LaCuGa$_5$ (space group P4/mmm, #123) / DFT (r2SCAN) / quadrupole coupling size (Cu): 4.35 MHz / highest NQR line (Cu): 2.18 MHz
Ba2V3(PF6)F18 (space group R32), start: r²SCAN / G₀W₀@r2SCAN / least direct gap by G0W0 from r2SCAN: 8.00 eV / excess of the least direct gap over the band gap by G0W0 from r2SCAN: 0.00 eV
Si$_{28}$B$_4$C$_{31}$ (space group P-43m, #215) / DD-RSH-CAM / computed band gap: 1.53 eV
rock-salt scandium monoselenide / PBEsol with the coupling to phonons / Sommerfeld coefficient γ: 5.42 mJ/(mol K²)
La$_2$CoGeO$_6$ (space group R-3, #148) / r2SCAN+U / electrons per atom (filled shells, Ge 4s): 0.6 / band centre from the valence band top (filled shells, Ge 4s): -8.05 eV / electrons per atom (filled shells, Ge 4p): 0.9 / band centre from the valence band top (filled shells, Ge 4p): -5.16 eV / electrons per atom (filled shells, O 2p): 4.9 / band centre from the valence band top (filled shells, O 2p): -2.85 eV
TaRu (space group P2/m) / the RPA on formation and cohesion (on r2SCAN's orbitals) / formation energy by the RPA: -0.38 eV per atom / cohesive energy by the RPA: 7.70 eV per atom
V2NbMoSi4 (space group Pmm2) / DFT (PBEsol) / volume: 14.0 Å³/atom
Sc$_5$Mg$_4$Zn$_2$ (space group Pbam, #55) / DFT (r2SCAN) / resistivity times mean free path along worst axis: 39.3 ×10⁻¹⁶ Ω m² / spin polarisation of current: -6 %
LiAlS2 (space group P3m1) / DFT (r2SCAN) / volume: 17.2 Å³/atom
Y$_5$Se$_4$S (space group I4/mmm, #139) / DFT (r2SCAN) / interband ε2 (3 eV): 1.2 / interband ε2 (5 eV): 5.5
C$_{14}$H$_{15}$NO$_3$ (space group P2$_1$, #4) / r2SCAN+rVV10 shifted to the HSE06 gap / refractive index at 589 nm (along b): 1.67 / refractive index at 589 nm (at 25° from a): 1.70 / refractive index at 589 nm (at 18° from c): 1.78
CaYAuGa (space group P4mm) / DFT (r2SCAN) / volume: 23.5 Å³/atom
LaSbP2 (space group Cm) / DFT (r2SCAN) / electrons per atom (filled shells, La 5d): 2.0 / electrons per atom (filled shells, La 4f): 0.2 / band centre from the Fermi level (filled shells, La 4f): -1.89 eV / electrons per atom (filled shells, Sb 5s): 1.6 / band centre from the Fermi level (filled shells, Sb 5s): -9.81 eV / electrons per atom (filled shells, Sb 5p): 2.8
Sr$_2$YAlTe$_5$ (space group Cmc2$_1$, #36), La replacing Sr (LaSr), site 4a at 0 0.12 0 / r2SCAN+rVV10 with HSE06 band edges (remark: further charges may be stable) / transition level above valence band (+1/0): 1.74 eV / transition level below conduction band (+1/0): 0.03 eV
amorphous Fe62Si20Zr10B8 / DFT (r2SCAN) (remark: a learned potential made the glass) / harmonic heat capacity (500 K): 0.473 J/(g K) / harmonic heat capacity (600 K): 0.480 J/(g K)
ilmenite magnesium metastannate / r2SCAN+D3(BJ) / formation energy: -2.37 eV/atom
PaCo$_2$SiC (space group Cmcm, #63) / DFT (r2SCAN) / band centre from the Fermi level (filled shells, Si 3p): -3.72 eV / electrons per atom (filled shells, C 2p): 3.1 / band centre from the Fermi level (filled shells, C 2p): -3.76 eV
La$_6$Ga$_2$Al (space group Immm, #71) / DFT (r2SCAN) / formation energy: -0.39 eV/atom
ZnMnO2 (space group I-42d) / r2SCAN+U / mean on site force constant (Zn): 170 N/m / mean on site force constant (Mn): 163 N/m / mean on site force constant (O): 187 N/m
cubic lead selenide (100)/trigonal BaMg$_2$As$_2$(10-11) interface / r2SCAN+rVV10 with HSE06 band edges / valence offset (film less substrate): 0.28 eV
RbBiCr$_4$O$_{14}$ (space group P2$_1$/c, #14), native Cr interstitial (Cr$_{i}$) / r2SCAN with HSE06 band edges (remark: further charges may be stable) / transition level above valence band (+1/0): 2.90 eV / transition level below conduction band (+1/0): 0.53 eV
BiCO$_3$ (space group R-3m, #166) / r2SCAN+rVV10 / field gradient Vzz (Bi): -164 ×10²¹ V/m² / field gradient's asymmetry (Bi): 0.00 / quadrupole coupling size (Bi): 1675 MHz / highest NQR line (Bi): 279 MHz / field gradient Vzz (C): 3.76 ×10²¹ V/m² / field gradient's asymmetry (C): 0.00
tin(II) tungstate (SnWO$_4$) (space group P2$_1$/c, #14), holes in the valence band / r2SCAN + spin-orbit coupling / Seebeck coefficient at 300 K (doping 1e+18 per cm³): 656 μV/K / Seebeck coefficient at 300 K (doping 1e+19 per cm³): 458 μV/K / Seebeck coefficient at 300 K (doping 1e+20 per cm³): 261 μV/K / Seebeck coefficient at 300 K (doping 1e+21 per cm³): 80 μV/K
interface of β-Al$_{0.5}$In$_{0.5}$GaO$_3$ with β-Al$_{1.5}$In$_{0.5}$O$_3$ on a (010) β-Al$_{1.5}$In$_{0.5}$O$_3$ substrate / a dielectric-dependent hybrid + spin-orbit coupling (remark: this method failed a lab check: barrier for holes) / hole barrier from the first layer into the second: 0.489 eV